1. SrMg4Ge3 (strontium magnesium germanide) (P4/mmm): r2SCAN meta-GGA Ge–Ge nearest-neighbor distance 2.55 angstrom, closest Mg–Ge contact distance 2.73 angstrom, closest Sr–Ge contact distance 3.45 angstrom
2. PdUS4 (P2/m): r²SCAN+rVV10 closest Pd–S contact distance 2.47 angstrom, closest U–S contact distance 2.59 angstrom
3. Cs2UNp2Te6 (cesium uranium neptunium telluride) (C2/m): r²SCAN+rVV10 closest U–Te contact distance 3.07 angstrom, closest Np–Te contact distance 3.14 angstrom, closest Cs–Te contact distance 3.81 angstrom
4. LaAsSe (Pnma): r²SCAN+rVV10 As–As nearest-neighbor distance 2.58 angstrom, closest La–Se contact distance 3.01 angstrom
5. Cs-Na-In-Bi compound Cs2NaInBi2 (Ibam): r²SCAN+rVV10 closest In–Bi contact distance 3.00 angstrom, closest Na–Bi contact distance 3.26 angstrom, closest Cs–Bi contact distance 3.86 angstrom
6. C10H17NO5S (P-1): r²SCAN+rVV10 closest H–N contact distance 1.03 angstrom, closest C–H contact distance 1.08 angstrom, closest C–O contact distance 1.22 angstrom, closest O–S contact distance 1.43 angstrom, C–C nearest-neighbor distance 1.49 angstrom
7. BaAtCl (Pnma): r²SCAN+rVV10 closest Ba–Cl contact distance 3.15 angstrom, closest Ba–At contact distance 3.65 angstrom
8. Ni2V8O15 (nickel vanadium oxide) (C2/c): r²SCAN+U closest V–O contact distance 1.86 angstrom, closest Ni–O contact distance 2.01 angstrom
9. SrCu9Si4 (strontium copper silicide) (I4/mcm): r2SCAN meta-GGA closest Cu–Si contact distance 2.41 angstrom, Cu–Cu nearest-neighbor distance 2.45 angstrom, closest Sr–Cu contact distance 3.30 angstrom
10. Mn2TeO6 (Pbcm): r²SCAN+U closest Mn–O contact distance 1.89 angstrom, closest Te–O contact distance 1.92 angstrom
11. zinc selenate (I-4): r2SCAN meta-GGA closest Se–O contact distance 1.65 angstrom, closest Zn–O contact distance 1.94 angstrom
12. AcCuZr2N4 (actinium copper zirconium nitride) (Cmcm): r2SCAN meta-GGA closest Cu–N contact distance 1.98 angstrom, closest Zr–N contact distance 2.14 angstrom, closest Ac–N contact distance 2.51 angstrom
13. Ba5P5I3 (C2/m): r²SCAN+rVV10 P–P nearest-neighbor distance 2.15 angstrom, closest Ba–P contact distance 3.02 angstrom, closest Ba–I contact distance 3.47 angstrom
14. C10H16Li4N2O10 (P-1): r²SCAN+rVV10 closest O–H contact distance 0.97 angstrom, closest C–H contact distance 1.09 angstrom, closest C–O contact distance 1.25 angstrom, closest C–N contact distance 1.46 angstrom, closest Li–O contact distance 1.88 angstrom
15. CaV4O6 (calcium vanadium oxide) (P21/m): r²SCAN+U closest V–O contact distance 1.92 angstrom, closest Ca–O contact distance 2.30 angstrom
16. Ni3ZrS3 (nickel zirconium sulfide) (R-3): r2SCAN meta-GGA closest Ni–S contact distance 2.20 angstrom, closest Zr–S contact distance 2.61 angstrom
17. Rb3Ag2HP4O14 (P-1): r2SCAN meta-GGA closest H–O contact distance 1.20 angstrom, closest P–O contact distance 1.50 angstrom, closest Ag–O contact distance 2.13 angstrom, closest Rb–O contact distance 2.88 angstrom
18. Bi4V2O11 (bismuth vanadium oxide) (Cm): r2SCAN meta-GGA closest V–O contact distance 1.64 angstrom, closest Bi–O contact distance 2.10 angstrom
19. silver chromium diselenide (R-3m): r2SCAN meta-GGA closest Ag–Se contact distance 2.48 angstrom, closest Cr–Se contact distance 2.53 angstrom
20. Ba3Se2S (P-3m1): r²SCAN+rVV10 closest Ba–S contact distance 3.22 angstrom, closest Ba–Se contact distance 3.29 angstrom
21. HgAsF6Cl (C2): r2SCAN meta-GGA closest As–F contact distance 1.71 angstrom, closest Hg–Cl contact distance 2.43 angstrom
22. HeZn6O6 (Pm-3): r2SCAN meta-GGA closest Zn–O contact distance 1.97 angstrom, closest He–O contact distance 3.12 angstrom
23. Hf-Zr-Ni-Sn compound HfZrNi2Sn2 (Pm): r2SCAN meta-GGA closest Ni–Sn contact distance 2.62 angstrom, closest Hf–Ni contact distance 2.63 angstrom, closest Zr–Ni contact distance 2.64 angstrom
24. LaCeBr5 (lanthanum cerium bromide) (P21/m): r²SCAN+U closest Ce–Br contact distance 3.01 angstrom, closest La–Br contact distance 3.05 angstrom
25. LaSe2F (Imma): r2SCAN meta-GGA closest La–F contact distance 2.42 angstrom, Se–Se nearest-neighbor distance 2.45 angstrom
26. Ge3As2P (C2/m): r²SCAN+rVV10 closest Ge–P contact distance 2.34 angstrom, closest Ge–As contact distance 2.44 angstrom, Ge–Ge nearest-neighbor distance 2.45 angstrom
27. Ba3Mn2TaO9 (barium manganese tantalum oxide) (C2/m): r²SCAN+U closest Mn–O contact distance 1.94 angstrom, closest Ta–O contact distance 1.97 angstrom, closest Ba–O contact distance 2.75 angstrom
28. Hf-V-Fe compound Hf5VFe4 (P4/mmm): r2SCAN meta-GGA closest Hf–Fe contact distance 2.71 angstrom, closest Hf–V contact distance 2.86 angstrom
29. CSO3ClF3 (P21/c): r²SCAN+rVV10 closest C–F contact distance 1.32 angstrom, closest C–O contact distance 1.40 angstrom, closest S–O contact distance 1.42 angstrom, closest S–Cl contact distance 2.00 angstrom
30. Ba4ZnPu3O12 (P-1): r²SCAN+U closest Pu–O contact distance 2.06 angstrom, closest Zn–O contact distance 2.10 angstrom, closest Ba–O contact distance 2.79 angstrom
31. NiZr2Se4 (nickel zirconium selenide) (C2/m): r2SCAN meta-GGA closest Ni–Se contact distance 2.53 angstrom, closest Zr–Se contact distance 2.68 angstrom
32. Sr-Pd-Sn-Bi compound Sr2Pd4SnBi3 (P-4m2): r²SCAN+rVV10 closest Pd–Bi contact distance 2.69 angstrom, closest Pd–Sn contact distance 2.74 angstrom, closest Sr–Pd contact distance 3.54 angstrom